Calculated properties

Calculations on barium strontium telluride (BaSr2Te3) (P-3m1) with r2SCAN+rVV10 yield a vibrational entropy S_vib at T = 50 K of 51.0 J/(mol K), a vibrational entropy S_vib at T = 100 K of 127.2 J/(mol K), a vibrational entropy S_vib at T = 200 K of 222.6 J/(mol K), a vibrational entropy S_vib at T = 298 K of 280.2 J/(mol K), a vibrational entropy S_vib at T = 600 K of 384.0 J/(mol K) and a vibrational entropy S_vib at T = 1000 K of 460.2 J/(mol K).
With r2SCAN, we obtain for iridium sulfide (Ir3S8) (R-3) a vibrational entropy S_vib at T = 50 K of 13 J/(mol K), a vibrational entropy S_vib at T = 100 K of 58 J/(mol K), a vibrational entropy S_vib at T = 200 K of 164 J/(mol K), a vibrational entropy S_vib at T = 298 K of 251 J/(mol K), a vibrational entropy S_vib at T = 600 K of 427 J/(mol K) and a vibrational entropy S_vib at T = 1000 K of 563 J/(mol K).
Calculations on potassium sodium cerium oxide (K2Na2CeO4) (C2/m) with r2SCAN yield a vibrational entropy S_vib at T = 50 K of 16.2 J/(mol K), a vibrational entropy S_vib at T = 100 K of 63.9 J/(mol K), a vibrational entropy S_vib at T = 200 K of 160.2 J/(mol K), a vibrational entropy S_vib at T = 298 K of 234.9 J/(mol K), a vibrational entropy S_vib at T = 600 K of 381.6 J/(mol K) and a vibrational entropy S_vib at T = 1000 K of 493.2 J/(mol K).
With r2SCAN, we obtain for KCuO2 (Cmcm) a vibrational entropy S_vib at T = 50 K of 9.6 J/(mol K), a vibrational entropy S_vib at T = 100 K of 30.4 J/(mol K), a vibrational entropy S_vib at T = 200 K of 67.2 J/(mol K), a vibrational entropy S_vib at T = 298 K of 96.4 J/(mol K), a vibrational entropy S_vib at T = 600 K of 157.2 J/(mol K) and a vibrational entropy S_vib at T = 1000 K of 206.0 J/(mol K).
Calculations on MgB2O4 (C2/c) with r2SCAN yield a vibrational entropy S_vib at T = 50 K of 0.7 J/(mol K), a vibrational entropy S_vib at T = 100 K of 7.7 J/(mol K), a vibrational entropy S_vib at T = 200 K of 33.6 J/(mol K), a vibrational entropy S_vib at T = 298 K of 63.7 J/(mol K), a vibrational entropy S_vib at T = 600 K of 146.3 J/(mol K) and a vibrational entropy S_vib at T = 1000 K of 224.7 J/(mol K).
Calculations on KGa3 intermetallic (I-4m2) with r2SCAN yield a vibrational entropy S_vib at T = 50 K of 22.8 J/(mol K), a vibrational entropy S_vib at T = 100 K of 63.6 J/(mol K), a vibrational entropy S_vib at T = 200 K of 122.0 J/(mol K), a vibrational entropy S_vib at T = 298 K of 159.6 J/(mol K), a vibrational entropy S_vib at T = 600 K of 228.0 J/(mol K) and a vibrational entropy S_vib at T = 1000 K of 278.8 J/(mol K).
With r2SCAN+U, we obtain for O3-CrNaO2 a vibrational entropy S_vib at T = 50 K of 1.2 J/(mol K), a vibrational entropy S_vib at T = 100 K of 9.6 J/(mol K), a vibrational entropy S_vib at T = 200 K of 36.8 J/(mol K), a vibrational entropy S_vib at T = 298 K of 63.6 J/(mol K), a vibrational entropy S_vib at T = 600 K of 123.6 J/(mol K) and a vibrational entropy S_vib at T = 1000 K of 172.0 J/(mol K). Experiment gives CrNaO2 (R-3m) a standard entropy of 83.3 J/(mol K) (298 K).
Calculations on Mg2CaTeO6 (R3) with r2SCAN yield a vibrational entropy S_vib at T = 50 K of 6 J/(mol K), a vibrational entropy S_vib at T = 100 K of 30 J/(mol K), a vibrational entropy S_vib at T = 200 K of 99 J/(mol K), a vibrational entropy S_vib at T = 298 K of 164 J/(mol K), a vibrational entropy S_vib at T = 600 K of 311 J/(mol K) and a vibrational entropy S_vib at T = 1000 K of 432 J/(mol K).
With r2SCAN+rVV10, we obtain for C6H15BrN3NaO3 (P31c) a vibrational entropy S_vib at T = 50 K of 29 J/(mol K), a vibrational entropy S_vib at T = 100 K of 84 J/(mol K), a vibrational entropy S_vib at T = 200 K of 191 J/(mol K), a vibrational entropy S_vib at T = 298 K of 287 J/(mol K), a vibrational entropy S_vib at T = 600 K of 534 J/(mol K) and a vibrational entropy S_vib at T = 1000 K of 786 J/(mol K).
Calculations on CaSn2Te3 (Immm) with r2SCAN+rVV10 yield a vibrational entropy S_vib at T = 50 K of 58.2 J/(mol K), a vibrational entropy S_vib at T = 100 K of 134.4 J/(mol K), a vibrational entropy S_vib at T = 200 K of 229.2 J/(mol K), a vibrational entropy S_vib at T = 298 K of 287.4 J/(mol K), a vibrational entropy S_vib at T = 600 K of 391.2 J/(mol K) and a vibrational entropy S_vib at T = 1000 K of 467.4 J/(mol K).
Calculations on barium lanthanum copper oxide (BaLaCuO4) (I4mm) with r2SCAN yield a vibrational entropy S_vib at T = 50 K of 13.3 J/(mol K), a vibrational entropy S_vib at T = 100 K of 48.3 J/(mol K), a vibrational entropy S_vib at T = 200 K of 119.0 J/(mol K), a vibrational entropy S_vib at T = 298 K of 175.0 J/(mol K), a vibrational entropy S_vib at T = 600 K of 287.0 J/(mol K) and a vibrational entropy S_vib at T = 1000 K of 373.8 J/(mol K).
Calculations on strontium lanthanum niobium nitride (Sr2LaNbN4) (Pmn21) with r2SCAN yield a vibrational entropy S_vib at T = 50 K of 20.8 J/(mol K), a vibrational entropy S_vib at T = 100 K of 62.4 J/(mol K), a vibrational entropy S_vib at T = 200 K of 138.4 J/(mol K), a vibrational entropy S_vib at T = 298 K of 198.4 J/(mol K), a vibrational entropy S_vib at T = 600 K of 322.4 J/(mol K) and a vibrational entropy S_vib at T = 1000 K of 420.8 J/(mol K).
With r2SCAN, we obtain for Zn3Ga2Se6 (R3) a vibrational entropy S_vib at T = 50 K of 53 J/(mol K), a vibrational entropy S_vib at T = 100 K of 147 J/(mol K), a vibrational entropy S_vib at T = 200 K of 297 J/(mol K), a vibrational entropy S_vib at T = 298 K of 397 J/(mol K), a vibrational entropy S_vib at T = 600 K of 584 J/(mol K) and a vibrational entropy S_vib at T = 1000 K of 723 J/(mol K).
With r2SCAN, we obtain for β-PbF2 a vibrational entropy S_vib at T = 50 K of 16.2 J/(mol K), a vibrational entropy S_vib at T = 100 K of 43.8 J/(mol K), a vibrational entropy S_vib at T = 200 K of 85.2 J/(mol K), a vibrational entropy S_vib at T = 298 K of 112.8 J/(mol K), a vibrational entropy S_vib at T = 600 K of 163.5 J/(mol K) and a vibrational entropy S_vib at T = 1000 K of 201.3 J/(mol K). Experiment gives it a standard entropy of 27.35 cal/(mol K) (β, 298 K).
With r2SCAN+rVV10, we obtain for MoWTe2Se2 (P-6m2) a vibrational entropy S_vib at T = 50 K of 19.8 J/(mol K), a vibrational entropy S_vib at T = 100 K of 64.8 J/(mol K), a vibrational entropy S_vib at T = 200 K of 142.8 J/(mol K), a vibrational entropy S_vib at T = 298 K of 197.4 J/(mol K), a vibrational entropy S_vib at T = 600 K of 298.2 J/(mol K) and a vibrational entropy S_vib at T = 1000 K of 373.8 J/(mol K).
With r2SCAN, we obtain for calcium zinc oxide (Ca2ZnO3) (Cmc21) a vibrational entropy S_vib at T = 50 K of 7.2 J/(mol K), a vibrational entropy S_vib at T = 100 K of 30.0 J/(mol K), a vibrational entropy S_vib at T = 200 K of 82.8 J/(mol K), a vibrational entropy S_vib at T = 298 K of 128.4 J/(mol K), a vibrational entropy S_vib at T = 600 K of 222.6 J/(mol K) and a vibrational entropy S_vib at T = 1000 K of 296.4 J/(mol K).